DFT results

When K2TiO3 (Cmc21) is calculated with DFT (r2SCAN), the density ρ is 2.53 g/cm3 and the cohesion energy is 5.11 eV/atom. Experiment gives K2TiO3 (Cmcm) a density of 3.1 g/cm³.
When IrPt (P-6m2) is calculated with DFT (PBEsol) (remark: doubtful), the ρ<sub>ph</sub>(300 K) in the ab plane is 18.70 uOhm cm.